Ag4Co [Ibam, orthorhombic], uniaxially strained by +0.75% along [100] by PBEsol+DMFT → electronic specific heat coefficient 100.20 mJ/(mol K²)
MoV [Pm-3m, cubic] by PBEsol+DMFT → electronic specific heat coefficient 3.450 mJ/(mol K²)
AuBr [P42/ncm] by r2SCAN+rVV10 → constant-volume heat capacity at 50 K 29.4 J/(mol K), constant-volume heat capacity at 100 K 40.8 J/(mol K), constant-volume heat capacity at 200 K 47.0 J/(mol K), constant-volume heat capacity at 298 K 48.6 J/(mol K), constant-volume heat capacity at 600 K 49.6 J/(mol K), constant-volume heat capacity at 1000 K 49.8 J/(mol K)
HfPdGe [P63mc] by PBEsol+DMFT → electronic specific heat coefficient 2.178 mJ/(mol K²)
Bi12LaNi4 [Im-3, cubic] by r2SCAN+rVV10 → E_hull 32 meV per atom, cohesive energy 3.33 eV atom⁻¹, N(E_F) 0.62 per eV per atom, bare electronic specific heat coefficient γ 24.8 mJ/(mol K²), crystallographic density D_x 10.75 g/cc, formation energy with SOC -0.090 eV atom⁻¹
In2SbSe2 [P-3m1, trigonal] by r2SCAN+rVV10, harmonic → edge wavenumber ratio ν_high/ν_low for the first gap in the r2SCAN lattice vibration spectrum (1 in the absence of a gap) 1.25, DFT-r2SCAN zero point energy 23.2 meV per atom, r2SCAN phonon entropy S_ph(298 K) 215.0 J/(mol K)
Fe3MnSe4 [P-42m, tetragonal] by PBEsol+DMFT → electronic specific heat coefficient 98.88 mJ/(mol K²)
CuInSSe [R3m, rhombohedral] by r2SCAN → vibrational contribution to the entropy at 50 K 23.6 J/(mol K), vibrational contribution to the entropy at 100 K 58.8 J/(mol K), vibrational contribution to the entropy at 200 K 112.8 J/(mol K), vibrational contribution to the entropy at 298 K 149.6 J/(mol K), vibrational contribution to the entropy at 600 K 217.2 J/(mol K), vibrational contribution to the entropy at 1000 K 267.6 J/(mol K)